Computed values

According to r²SCAN, SrCdTi2O6 (C2/c) has a first-neighbor distance r(Ti–O) of 1.79 Å, a first-neighbor distance r(Cd–O) of 2.13 Å and a first-neighbor distance r(Sr–O) of 2.51 Å. According to r²SCAN, NaPtPaS3 (Cmcm) has a first-neighbor distance r(Pt–S) of 2.40 Å, a first-neighbor distance r(Pa–S) of 2.72 Å and a first-neighbor distance r(Na–S) of 3.00 Å. At the r²SCAN+rVV10 level, CsNaPdBi2 (Cmcm) shows a first-neighbor distance r(Pd–Bi) of 2.75 Å, a first-neighbor distance r(Na–Pd) of 2.96 Å and a first-neighbor distance r(Cs–Bi) of 3.90 Å. At the r²SCAN level, CoAuSn4 (P4/mmm) shows a first-neighbor distance r(Co–Sn) of 2.72 Å and a first-neighbor distance r(Au–Sn) of 2.87 Å.